Simulation summary

TiMnCo6 (space group #123) was studied in v2-sregTM (remark: another spin order may be lower), where its magnetic moment equals 6.01 μB per formula unit. Within HSE06, perovskite ScVO3 (remark: other calculations of this phase find no net moment) is found to have a magnetic moment of 2.0 μB/formula unit. Within TPSS, WHfTiVO8 (space group #3) (remark: another spin order may be lower) is found to have a net moment per formula unit of 2.83 μB. Within r2SCAN, Sr2Ag2O5 (space group #84) (remark: the magnetic order is undecided) is found to have a total magnetic moment of 0.46 μB per formula unit. FeCo2 (space group I4/mmm) was studied in PBEsol, where its M_tot per f.u. equals 5.75 μ_B. NiZrN2 (space group #123) was studied in r2SCAN, where its total magnetic moment equals 0.00 μB/formula unit. Within WC, Cr3NiAl4 (space group #123) (remark: another spin order may be lower) is found to have a net magnetic moment of 7.60 μB per formula unit. Within r2SCAN, Sr5(AsO4)3F apatite is found to have a magnetic moment of 0.00 μB per formula unit.